Within r2SCAN+rVV10, rhombohedral MgTeS3 (R3c) is found to have a unit cell volume (hexagonal axes) of 676.5 Å³ and a number of formula units Z of 6.
Within r2SCAN, Mo2V3Co (R-3m) is found to have a unit cell volume (hexagonal axes, Z = 3) of 242.6 Å³.
Within PET-MAD-S 1.6 (machine-learned potential), rhombohedral Sn9Si (R3m) is found to have a unit cell volume (hexagonal axes) of 1016 Å³, a number of formula units Z of 3 and a volume per atom of 33.87 Å³.
famatinite-type Cu3SbSe4 was studied in HSE06, where its unit cell volume (Z = 2) equals 367.0 Å³.